Q: What does r²SCAN give for yttrium magnesium antimonide (Y6Mg5Sb) [Cmmm, No. 65]?
A: The Fermi-level density of states is 0.78 per eV per atom.

Q: What does r²SCAN give for CaBi4Si3O13 [P63] (at 300 K)?
A: The phonon frequency below which 50% of the heat is carried for a grain size of 100 nm is 44 cm^-1 and the phonon frequency below which 90% of the heat is carried for a grain size of 100 nm is 366 cm^-1.

Task: estimate the r²SCAN shifted to the HSE06 gap result for sodium chromium tin sulfide (Na2Cr2SnS6) [C2/m, No. 12].
Answer: refractive index along c* at a wavelength of 589 nm 2.46, n (E ∥ b, λ = 589 nm) 2.90 and RI at 589 nm (along a) 2.92

Task: estimate the HSE06 + spin-orbit coupling result for free carriers (electrons) in Mg5Si2O8F2 [P2_1/c, No. 14].
Answer: Seebeck coefficient at 600 K and a carrier concentration of 1e+18 cm⁻³ -477 uV/K, Seebeck coefficient at 600 K and a carrier concentration of 1e+19 cm⁻³ -282 uV/K and Seebeck coefficient at 600 K and a carrier concentration of 1e+20 cm⁻³ -112 uV/K

Task: estimate the MS2 result for titanium cobalt germanide (TiCoGe) [P-62m, No. 189] (at p = 5 GPa).
Answer: computed energy band gap 0.00 eV

Q: What does r²SCAN give for intermetallic VCoNiZn [P4mm, No. 99]?
A: The closest V–Co contact distance is 2.44 Å, the closest V–Ni contact distance is 2.48 Å and the closest Ni–Zn contact distance is 2.51 Å.

Q: What does HSE06 give for sodium hexafluorobismuthate (NaBiF6) [R-3, No. 148]?
A: The magnetization M is 0.00 μB per atom.

Task: estimate the HSE06 result for N_i in Hf2N2Se [P6_3/mmc, No. 194].
Answer: charge-state transition level (+/-) referenced to the VBM 0.47 eV, charge-state transition level (+/-) under the CBM 1.00 eV, charge-state transition level (-/3-) referenced to the VBM 1.17 eV and charge-state transition level (-/3-) under the CBM 0.30 eV

Task: estimate the rVV10 result for niobium oxydibromide (NbOBr2) [C2, No. 5].
Answer: volume 23.2 Å³ per atom

Q: What does r²SCAN give for RuPuAsH2 [Cmcm, No. 63]?
A: The magnitude of CQ(As) is 65.9 MHz, the highest nuclear quadrupole resonance frequency of arsenic is 36.9 MHz, the EFG Vzz (H) is 0.65 ×10²¹ V/m², the EFG asymmetry (H) is 0.13, the magnitude of CQ(H) is 0.045 MHz and the highest nuclear quadrupole resonance frequency of hydrogen is 0.035 MHz.

Task: estimate the HSE06 result for intermetallic Zr2Al [I4/mcm, No. 140].
Answer: volume 21.0 Å³ per atom

Task: estimate the r²SCAN result for strontium rhodium fluoride (SrRh2F11) [I4/mcm, No. 140].
Answer: energy above the convex hull 20 meV atom⁻¹, cohesion energy 3.79 eV atom⁻¹ and mass per unit volume 3.92 g/cm³

Task: estimate the M08-SO result for AsOF [P21].
Answer: computed energy band gap 7.47 eV

Task: estimate the r²SCAN result for gadolinium palladium germanide (GdPdGe) [Pmmn, No. 59].
Answer: ⟨V_Bader⟩(Gd) 17.3 Å³, ⟨V_Bader⟩(Pd) 21.8 Å³ and ⟨V_Bader⟩(Ge) 20.4 Å³

Task: estimate the r²SCAN result for palladium vanadium sulfide (PdV4S8) [P6_3/mmc, No. 194].
Answer: ρλ product along the least favorable axis 53.4 ×10⁻¹⁶ Ω m²

Task: estimate the r²SCAN result for Y5Pd2Bi [I4/mcm].
Answer: magnitude of CQ(Bi) 28.6 MHz and highest nuclear quadrupole resonance frequency of bismuth 4.77 MHz

Q: What does HSE06 give for Cs2ThS4H2 [P-1, No. 2]?
A: The computed energy band gap is 3.51 eV.

Q: What does r²SCAN+U give for BaFeSi4O10 [P21212]?
A: The highest phonon frequency ω_max is 1259 cm^-1, the highest long-wavelength LO phonon frequency ωLO is 1255 cm^-1, the phonon band centre is 485 cm^-1, the θD (from mean phonon frequency) is 930 K, the largest phonon band gap is 177 cm^-1 and the ZPE is 90.1 meV atom⁻¹.

Q: What does r²SCAN+rVV10 with HSE06 band edges give for C2/m BiS2(10-1) on P4mm BaTiO3(100)?
A: The valence-band offset (BiS2 minus BaTiO3) is 2.13 eV and the conduction-band offset (BiS2 minus BaTiO3) is 0.276 eV.

Task: estimate the r²SCAN result for ordered SrZr0.75Ti0.25O3 [P-1, No. 2].
Answer: Ti a-axis RMS displacement at 298 K 0.069 Å, u_rms(Ti) along b at 298 K 0.068 Å, root-mean-square displacement of titanium along the c axis at 298 K 0.082 Å, O a-axis RMS displacement at 298 K 0.089 Å, u_rms(O) along b at 298 K 0.097 Å and root-mean-square displacement of oxygen along the c axis at 298 K 0.096 Å

Task: estimate the GW (G0W0 from r²SCAN) result for HfAuIn [F-43m].
Answer: computed energy band gap 0.61 eV

Task: estimate the r²SCAN+U result for Na2LaCeTi4O12 [C2].
Answer: μ0M 0.051 T

Task: estimate the r²SCAN result for sodium scandium zirconium selenide (Na3Sc3ZrSe8) [R-3m, No. 166].
Answer: energy above the convex hull 0.0 meV atom⁻¹, cohesion energy 4.54 eV atom⁻¹ and mass per unit volume 4.21 g/cm³

Task: estimate the r²SCAN + spin-orbit coupling result for Ag3SbO4 [P4_122, No. 91] (remark: The undoped crystal's own electrons and holes change the coefficient by 10 μV/K or more up to 10¹⁹ per cm³ at 300 K, up to 10²⁰ at 600 K and up to 10²¹ at 900 K, and the second set's often at heavier doping and lower temperature too. Those values, of which some even have their sign reversed, hang on the gap, and on giving electrons and holes the same relaxation time. r2SCAN usually makes a gap too narrow. HSE06 gives these bands a gap of 1.04 eV).
Answer: undoped Seebeck coefficient at 300 K -316 uV/K, undoped Seebeck coefficient at 600 K -192 uV/K and undoped Seebeck coefficient at 900 K -161 uV/K